Calculated properties

At the r²SCAN level, NaLaMgWO$_{6}$ (F$\bar{4}$3m) shows a unit cell volume of 479.6 Å³ and a number of atoms in the cell of 40.
According to HISS, Hf$_{2}$ZrCuN (P4/mmm) has a unit cell volume of 83.29 Å³ and a number of formula units Z of 1.
At the rVV10 level, SnPd (Pnma) shows a volume of the conventional unit cell of 164.4 Å³ and a number of atoms in the cell of 8.
At the HSE level, Hg$_{2}$MgSe$_{2}$Te (Immm) shows a volume of the unit cell (Z = 2) of 291.9 Å³.
At the PET-MAD-S 1.6 (machine-learned potential) level, FrRb$_{3}$TeSe (I2$_{1}$2$_{1}$2$_{1}$) shows a conventional cell volume of 1188 Å³, a number of atoms in the cell of 24 and a volume per atom of 49.51 Å³.
According to r²SCAN, LiCu$_{4}$O$_{8}$ (C2/m) has a unit cell volume (Z = 2) of 274.0 Å³.
At the GGA-PBEsol level, Y$_{2}$ScInN (P4/mmm) shows a unit-cell volume of 100.8 Å³ and a number of formula units Z of 1.
According to GGA-PBEsol, Sc$_{3}$GaH$_{12}$ (R$\bar{3}$m) has a cell volume (hexagonal axes) of 760.6 Å³ and a number of atoms in the cell of 48.
According to r²SCAN, SrAg$_{2}$InGa (Imm2) has a unit cell volume (Z = 2) of 236.1 Å³ and a volume per atom of 23.61 Å³.
According to r²SCAN+D3(BJ), WCl$_{6}$ (P$\bar{3}$1m) has a unit cell volume (7 atoms) of 177.6 Å³.
At the r²SCAN+U level, RbNaFeO$_{3}$ (Cmcm) shows a cell volume V of 346.1 Å³, a number of formula units Z of 4 and a volume per atom of 14.42 Å³.
At the r²SCAN level, K2TiTeO6 (Fm-3m) shows a volume of the unit cell of 476.9 Å³ and a number of atoms in the cell of 40.
At the PET-OMAD-S (machine-learned potential) level, LiZrSe$_{2}$ (P$\bar{3}$m1) shows a unit-cell volume of 77.41 Å³ and a number of formula units Z of 1.
According to SOGGA, TaMo$_{5}$ (C2/m) has a unit cell volume of 186.8 Å³, a number of atoms in the cell of 12 and a volume per atom of 15.56 Å³.
At the r²SCAN level, Ag$_{2}$HgGeS$_{4}$ (Pc) shows a unit cell volume (Z = 2) of 370.7 Å³ and a volume per atom of 23.17 Å³.
At the GGA-PBEsol level, BaGa$_{2}$ (P4/nmm) shows a conventional cell volume (Z = 2) of 161.7 Å³ and a volume per atom of 26.95 Å³.
According to r²SCAN+U, CuHfF6 (C2/m) has a unit-cell volume of 249.1 Å³ and a number of formula units Z of 2.
At the GGA-PBE level, scheelite-type PbWO$_{4}$ (I4$_{1}$/a) shows a volume of the conventional unit cell (Z = 4) of 375.6 Å³ and a volume per atom of 15.65 Å³.
At the MACE-MPA-0 (machine-learned potential) level, Ca$_{3}$CoO$_{6}$ (Fm$\bar{3}$m) shows a conventional cell volume of 502.4 Å³ and a number of formula units Z of 4.
According to HISS, Sn$_{6}$CO$_{2}$ (P$\bar{3}$1m) has a cell volume of 178.8 Å³, a number of formula units Z of 1 and a volume per atom of 19.86 Å³.
According to r²SCAN-L, Y$_{2}$SeH$_{4}$ (R$\bar{3}$m) has a unit cell volume (hexagonal axes, 21 atoms) of 261.7 Å³ and a volume per atom of 12.46 Å³.
According to PET-OMAD-S (machine-learned potential), Na (Im-3m) has a cell volume (2 atoms) of 72.48 Å³.
According to GGA-PBEsol, PbGeO3 (Pm-3m) has a volume of the conventional unit cell (Z = 1) of 56.67 Å³.
At the r²SCAN level, AgPdTeO$_{6}$ (P$\bar{3}$1c) shows a conventional cell volume of 220.3 Å³, a number of formula units Z of 2 and a volume per atom of 12.24 Å³.
According to r²SCAN, Sc$_{6}$GaS$_{5}$ (C2/m) has a volume of the unit cell of 438.5 Å³ and a number of atoms in the cell of 24.
According to r²SCAN, K$_{4}$P$_{2}$O$_{7}$ (P6$_{3}$/mmc) has a cell volume (26 atoms) of 451.1 Å³.
At the PBE0 level, CaMgTi2O6 (R3) shows a volume of the conventional unit cell (hexagonal axes) of 325.2 Å³ and a number of formula units Z of 3.
According to r²SCAN, Hf$_{2}$GaN (P6$_{3}$/mmc) has a unit cell volume (8 atoms) of 123.0 Å³.
According to r²SCAN+D4, rhombohedral Sb$_{2}$Te$_{3}$ (R$\bar{3}$m) has a cell volume (hexagonal axes, Z = 3) of 496.6 Å³.
According to HSE, spinel Ni$_{2}$GeO$_{4}$ has a cell volume V (56 atoms) of 557.4 Å³ and a volume per atom of 9.954 Å³.
According to HSE, Cu$_{3}$IrGa$_{8}$ (Pm$\bar{3}$m) has a unit cell volume of 198.5 Å³ and a number of formula units Z of 1.
At the r²SCAN level, ZrO$_{2}$ (C2/m) shows a unit-cell volume (Z = 6) of 268.2 Å³ and a volume per atom of 14.90 Å³.